We ran r²SCAN, quasi-harmonic to first order, at constant pressure, with the electrons' part, if any on BiCdO3 (R3) and found that its heat capacity at constant pressure at 300 K by r2SCAN is 107.5 J/(mol K).
When CaIr2O6 (Pnma) is calculated with DFT (r2SCAN), the vibrational entropy (50 K) is 8.1 J/(mol K), the vibrational entropy (100 K) is 36.0 J/(mol K), the vibrational entropy (200 K) is 104.4 J/(mol K), the vibrational entropy (298 K) is 165.6 J/(mol K), the vibrational entropy (600 K) is 300.6 J/(mol K) and the vibrational entropy (1000 K) is 409.5 J/(mol K).
When Sc3RhPd2Ga3 (P-62m) is calculated with DFT (r2SCAN), the energy above hull is 10 meV/atom, the cohesive energy is 4.71 eV/atom, the states at Fermi level is 0.65 per eV per atom, the unenhanced Sommerfeld coefficient is 13.77 mJ/(mol K²) and the density is 7.20 g/cm³.
When CaY2Al6 (I41/amd) is calculated with r²SCAN, quasi-harmonic to first order, at constant pressure, with the electrons' part, if any, the heat capacity at constant pressure at 300 K by r2SCAN is 212.4 J/(mol K).
When Pt2Ni (I4/mmm) is calculated with PBEsol+DMFT, the electronic heat capacity coefficient γ is 16.707 mJ/(mol K²).
When HfTiCu2 (Pmmn) is calculated with DFT (r2SCAN), the energy above hull is 55 meV/atom, the cohesive energy is 4.82 eV/atom, the states at Fermi level is 0.54 per eV per atom, the unenhanced Sommerfeld coefficient is 5.08 mJ/(mol K²), the density is 9.46 g/cm³ and the formation energy with spin-orbit coupling is -0.110 eV/atom.
We ran PBEsol+DMFT on PtNi3Al4 (Cmmm) and found that its electronic heat capacity coefficient γ is 8.088 mJ/(mol K²).
We ran DFT (r2SCAN) on Zr2Zn2Al (P4/mbm) and found that its energy above hull is 41 meV/atom, its cohesive energy is 3.99 eV/atom, its states at Fermi level is 0.56 per eV per atom, its unenhanced Sommerfeld coefficient is 6.60 mJ/(mol K²) and its density is 6.24 g/cm³.
When Y6Ge2As3Te (C2/m) is calculated with r²SCAN+rVV10, the energy above hull is 62 meV/atom, the cohesive energy is 5.32 eV/atom, the states at Fermi level is 0.30 per eV per atom, the unenhanced Sommerfeld coefficient is 8.5 mJ/(mol K²), the density is 5.61 g/cm³ and the formation energy with spin-orbit coupling is -1.498 eV/atom.
When NaTiHfTe4 (Cm) (lattice parameters set to NaCrHfTe4 values) is calculated with PBEsol+DMFT, the electronic heat capacity coefficient γ is 17.213 mJ/(mol K²).
When GdRuO4 (C2/c) is calculated with DFT (r2SCAN), the vibrational entropy (50 K) is 7.2 J/(mol K), the vibrational entropy (100 K) is 28.8 J/(mol K), the vibrational entropy (200 K) is 76.2 J/(mol K), the vibrational entropy (298 K) is 118.2 J/(mol K), the vibrational entropy (600 K) is 208.2 J/(mol K) and the vibrational entropy (1000 K) is 281.4 J/(mol K).
When Ru2CrGe (P4/mmm) is calculated with DFT (r2SCAN), the energy above hull is 105 meV/atom, the cohesive energy is 5.19 eV/atom, the states at Fermi level is 0.28 per eV per atom, the unenhanced Sommerfeld coefficient is 2.68 mJ/(mol K²) and the density is 10.13 g/cm³.